formula & space group & theory & theoretical band gap with SOC [eV] \\
\hline
Sr3Au4 & Immm & r2SCAN & 0.00 \\